Computed values

r²SCAN run on Mn2ThSi2(112) (space group I4/mmm) finished: work function φ = 4.1 eV
strained cells' levels (r2SCAN, without spin-orbit coupling) run on Te5S (space group C2), temperature: 600, bands: hse06, carriers: electrons, doping: 19 finished: electron deformation potential = 2.5 eV
r²SCAN run on La2Sr2O5 (space group C2/m) finished: theoretical density = 5.55 g/cc, formation energy with respect to competing phases = 60 meV atom⁻¹, cohesive energy (E_coh) = 6.16 eV atom⁻¹
PBEsol run on HfCuF6 (space group R-3m), on the lattice of MnHfF6 finished: mean nearest-neighbour distance = 2.016 angstrom, Cu-site bond length averaged over the 6 nearest neighbours = 2.068 angstrom